Calculated properties

formula; space group; theory; E_above_hull [meV atom⁻¹]; cohesive energy per atom [eV atom⁻¹]; N(EF) [per eV per atom]; Sommerfeld constant without mass enhancement [mJ/(mol K²)]; ρ [g/cc]
YSc3Mg4; #123; DFT (r2SCAN); 12; 2.93; 0.94; 17.68; 2.73